Calculated properties

Compound & Symmetry & Method & Result \\
\hline
LiSrAlIn2P4 & P-42m & PBEsol & conventional cell volume 220.1 Å³; number of formula units Z 1 \\
MgRh₂B & Pmma & r2SCAN & conventional cell volume (Z = 2) 103.5 Å³; volume per atom 12.94 Å³ \\
Cs₃Ca₂InCl₉ & P-3m1 & r2SCAN+rVV10 & conventional cell volume (15 atoms) 468.2 Å³ \\
SrCa2Ga4 & Immm & r2SCAN-L & conventional cell volume 360.5 Å³; number of formula units Z 2 \\
Na₂H(OH) & Pnma & PBE & conventional cell volume (Z = 4) 276.2 Å³; volume per atom 13.81 Å³ \\
CaGa2P2 & R-3m & r2SCAN & conventional cell volume (hexagonal axes) 314.5 Å³; number of atoms in the cell 15 \\
SrPt3Al2 & P6/mmm & PET-MAD-S 1.6 (machine-learned potential) & conventional cell volume (6 atoms) 109.9 Å³ \\
marcasite iron disulfide & - & PBE & conventional cell volume (6 atoms) 82.06 Å³ \\
Ba₂Sr₂Au₄AsP₃ & C2 & PET-MAD-S 1.6 (machine-learned potential) & conventional cell volume 600.3 Å³; number of atoms in the cell 24 \\
Ag₂AuSbTe₄ & I-42m & BEEF-vdW & conventional cell volume (Z = 2) 556.3 Å³ \\
Th4Fe13Sn5 & P4/mbm & r2SCAN & conventional cell volume (44 atoms) 826.8 Å³; volume per atom 18.79 Å³ \\
B20 PtAl & P2₁3 & PET-OMat-S (machine-learned potential) & conventional cell volume (Z = 4) 118.6 Å³; volume per atom 14.83 Å³ \\
AuAgIn₄ & P4/mmm & PBEsol & conventional cell volume 140.4 Å³; number of formula units Z 1; volume per atom 23.40 Å³ \\
PdCo₂Ge₂ & P4/mbm & PBEsol & conventional cell volume 125.1 Å³; number of atoms in the cell 10 \\
Ti₃Co₃Ge₂Si & P-62m & PET-OMat-S (machine-learned potential) & conventional cell volume 121.2 Å³; number of formula units Z 1 \\
Si₂SnGe & Cc & WC & conventional cell volume (16 atoms) 381.3 Å³ \\
chloropyromorphite (lead chlorophosphate) & - & PBE0 & conventional cell volume (42 atoms) 648.9 Å³ \\
In₂PAs & P-4m2 & PBEsol & conventional cell volume 107.1 Å³; number of atoms in the cell 4 \\
NbCr₂Si₆ & C222 & PBE & conventional cell volume 233.5 Å³; number of atoms in the cell 18; volume per atom 12.97 Å³ \\
RuNi₄Si₅ & Cmmm & PBEsol & conventional cell volume 226.8 Å³; number of formula units Z 2; volume per atom 11.34 Å³ \\
TmWO3(PO4) & P212121 & r2SCAN+rVV10 & conventional cell volume 488.8 Å³; number of atoms in the cell 40 \\
gray tin (tin) & - & PET-OMAD-S (machine-learned potential) & conventional cell volume (8 atoms) 278.4 Å³; volume per atom 34.80 Å³ \\
Nd₃Si₂S₈I & C2/c & r2SCAN & conventional cell volume (56 atoms) 1350 Å³ \\
copper(I) sulfide & P2₁ & r2SCAN & conventional cell volume 98.10 Å³; number of atoms in the cell 6; volume per atom 16.35 Å³ \\